Calculated properties

formula	space group	functional	remark	result
Ti3Ni3PdAs4	Pm	r2SCAN meta-GGA	-	distance to the convex hull 9 meV/atom; cohesive energy (E_coh) 4.71 eV atom⁻¹; density of states at the Fermi level 0.17 per eV per atom; γ_band 4.4 mJ/(mol K²); D_calc 7.25 g/cm³
PrIr2Ge2	P4/nmm	r2SCAN meta-GGA	4f levels left out	distance to the convex hull 0.0 meV/atom; density of states at the Fermi level 0.51 per eV per atom; γ_band 5.95 mJ/(mol K²); D_calc 12.08 g/cm³; SOC-corrected formation energy -0.842 eV atom⁻¹
ScHf2Zn2	Cmcm	r2SCAN meta-GGA	-	distance to the convex hull 60 meV/atom; cohesive energy (E_coh) 4.16 eV atom⁻¹; density of states at the Fermi level 0.56 per eV per atom; γ_band 6.65 mJ/(mol K²); D_calc 9.35 g/cm³; SOC-corrected formation energy -0.225 eV atom⁻¹
mu-Ta7Co6	-	r2SCAN meta-GGA	-	distance to the convex hull 51 meV/atom; cohesive energy (E_coh) 6.62 eV atom⁻¹; density of states at the Fermi level 0.94 per eV per atom; γ_band 28.9 mJ/(mol K²); D_calc 14.62 g/cm³; SOC-corrected formation energy -0.157 eV atom⁻¹
La2AgZn4In3	P-4m2	r2SCAN meta-GGA	-	distance to the convex hull 33 meV/atom; cohesive energy (E_coh) 2.81 eV atom⁻¹; density of states at the Fermi level 0.38 per eV per atom; γ_band 8.9 mJ/(mol K²); D_calc 7.36 g/cm³
YZrAu6	Pmm2	r2SCAN meta-GGA	-	distance to the convex hull 0.0 meV/atom; cohesive energy (E_coh) 4.45 eV atom⁻¹; density of states at the Fermi level 0.39 per eV per atom; γ_band 7.28 mJ/(mol K²); D_calc 14.87 g/cm³; SOC-corrected formation energy -0.668 eV atom⁻¹
YSc2Pd4Al	R-3m	r2SCAN meta-GGA	-	distance to the convex hull 42 meV/atom; cohesive energy (E_coh) 4.92 eV atom⁻¹; density of states at the Fermi level 0.56 per eV per atom; γ_band 10.48 mJ/(mol K²); D_calc 7.24 g/cm³
Ba8IrPdAu2	P2/m	r2SCAN meta-GGA	-	distance to the convex hull 0.0 meV/atom; cohesive energy (E_coh) 3.34 eV atom⁻¹; density of states at the Fermi level 0.48 per eV per atom; γ_band 13.4 mJ/(mol K²); D_calc 5.40 g/cm³; SOC-corrected formation energy -0.456 eV atom⁻¹
La8SnSb3Te4	R-3m	r²SCAN+rVV10	-	distance to the convex hull 2 meV/atom; cohesive energy (E_coh) 5.14 eV atom⁻¹; density of states at the Fermi level 0.42 per eV per atom; γ_band 15.8 mJ/(mol K²); D_calc 6.33 g/cm³; SOC-corrected formation energy -1.658 eV atom⁻¹
ZrRhPt6	P4/mmm	r2SCAN meta-GGA	-	distance to the convex hull 58 meV/atom; cohesive energy (E_coh) 6.19 eV atom⁻¹; density of states at the Fermi level 0.88 per eV per atom; γ_band 16.72 mJ/(mol K²); D_calc 18.07 g/cm³; SOC-corrected formation energy -0.514 eV atom⁻¹
La4Pd12Ge	Im-3m	r2SCAN meta-GGA	-	distance to the convex hull 0.0 meV/atom; cohesive energy (E_coh) 4.90 eV atom⁻¹; density of states at the Fermi level 0.27 per eV per atom; γ_band 10.7 mJ/(mol K²); D_calc 9.93 g/cm³
MgMn2Au9	P4/mmm	r2SCAN meta-GGA	-	distance to the convex hull 39 meV/atom; cohesive energy (E_coh) 3.50 eV atom⁻¹; density of states at the Fermi level 0.35 per eV per atom; γ_band 10.0 mJ/(mol K²); D_calc 15.35 g/cm³; SOC-corrected formation energy -0.266 eV atom⁻¹
Pd2CuGa6	P-3m1	r2SCAN meta-GGA	-	distance to the convex hull 10 meV/atom; cohesive energy (E_coh) 3.57 eV atom⁻¹; density of states at the Fermi level 0.30 per eV per atom; γ_band 6.48 mJ/(mol K²); D_calc 7.63 g/cm³
TiAlGe	P4/nmm	r2SCAN meta-GGA	-	distance to the convex hull 49 meV/atom; cohesive energy (E_coh) 4.50 eV atom⁻¹; density of states at the Fermi level 0.49 per eV per atom; γ_band 3.45 mJ/(mol K²); D_calc 4.91 g/cm³
ScHfNi2	Amm2	r2SCAN meta-GGA	-	distance to the convex hull 15 meV/atom; cohesive energy (E_coh) 5.39 eV atom⁻¹; density of states at the Fermi level 0.57 per eV per atom; γ_band 5.36 mJ/(mol K²); D_calc 8.80 g/cm³; SOC-corrected formation energy -0.472 eV atom⁻¹
NiIr	R-3m	r2SCAN meta-GGA	-	distance to the convex hull 42 meV/atom; cohesive energy (E_coh) 5.87 eV atom⁻¹; density of states at the Fermi level 1.08 per eV per atom; γ_band 5.10 mJ/(mol K²); D_calc 16.37 g/cm³; SOC-corrected formation energy 0.007 eV atom⁻¹
UCo5	R-3m	r2SCAN meta-GGA	-	distance to the convex hull 35 meV/atom; cohesive energy (E_coh) 4.87 eV atom⁻¹; density of states at the Fermi level 0.85 per eV per atom; γ_band 11.94 mJ/(mol K²); D_calc 11.23 g/cm³; SOC-corrected formation energy -0.044 eV atom⁻¹
Y2TiAlN	P4/mmm	r2SCAN meta-GGA	-	distance to the convex hull 69 meV/atom; cohesive energy (E_coh) 5.26 eV atom⁻¹; density of states at the Fermi level 0.36 per eV per atom; γ_band 4.30 mJ/(mol K²); D_calc 4.57 g/cm³
Fe12CoGe3	Pm-3m	r2SCAN meta-GGA	-	distance to the convex hull 64 meV/atom; cohesive energy (E_coh) 4.55 eV atom⁻¹; density of states at the Fermi level 0.68 per eV per atom; γ_band 25.6 mJ/(mol K²); D_calc 8.19 g/cm³
NiRh2Sn4	C2/m	r2SCAN meta-GGA	-	distance to the convex hull 93 meV/atom; cohesive energy (E_coh) 4.37 eV atom⁻¹; density of states at the Fermi level 0.38 per eV per atom; γ_band 6.23 mJ/(mol K²); D_calc 9.03 g/cm³; SOC-corrected formation energy -0.286 eV atom⁻¹
Pd6Ge2Sb	P-62m	r2SCAN meta-GGA	-	distance to the convex hull 36 meV/atom; cohesive energy (E_coh) 4.34 eV atom⁻¹; density of states at the Fermi level 0.17 per eV per atom; γ_band 3.60 mJ/(mol K²); D_calc 10.52 g/cm³; SOC-corrected formation energy -0.455 eV atom⁻¹
Ni2Rh7	P-31m	r2SCAN meta-GGA	-	distance to the convex hull 37 meV/atom; cohesive energy (E_coh) 5.23 eV atom⁻¹; density of states at the Fermi level 1.21 per eV per atom; γ_band 25.56 mJ/(mol K²); D_calc 11.71 g/cm³
Ti2VMn5B2	P4/mbm	r2SCAN meta-GGA	-	distance to the convex hull 61 meV/atom; cohesive energy (E_coh) 4.62 eV atom⁻¹; density of states at the Fermi level 0.44 per eV per atom; γ_band 10.4 mJ/(mol K²); D_calc 6.43 g/cm³
Sc2PtAu	Fm-3m	r2SCAN meta-GGA	-	distance to the convex hull 18 meV/atom; cohesive energy (E_coh) 5.36 eV atom⁻¹; density of states at the Fermi level 0.61 per eV per atom; γ_band 5.72 mJ/(mol K²); D_calc 10.81 g/cm³; SOC-corrected formation energy -1.079 eV atom⁻¹